Computed values

formula & symmetry & theory & result \\
\hline
Mo3Ru & Immm & HSEsol+SOC & unit cell volume 117.5 Å³; number of atoms in the cell 8 \\
Ba2NiGe & R3m & BEEF-vdW & volume of the conventional unit cell (hexagonal axes) 444.6 Å³; number of atoms in the cell 12 \\
β-ruthenium tetraphosphide & P-1 & hybrid DFT (HSE06) & unit cell volume (Z = 3) 230.6 Å³ \\
RbBe2PH2 & Cmcm & DFT (r2SCAN) & cell volume V 389.3 Å³; number of atoms in the cell 24 \\